{"formula": "tetragonal intermetallic BaLiIn3", "sg": "I-4m2", "case": "same cell size and shape as BaZnIn3", "xc": "PBEsol", "mean distance to the closest neighbouring atom [Å]": 2.996, "average nearest-neighbor distance at the 4-coordinate Li site [Å]": 2.852}
{"formula": "Ca4LaO(BO3)3", "sg": "Cm", "xc": "HSEsol", "computed band-gap energy [eV]": 5.99}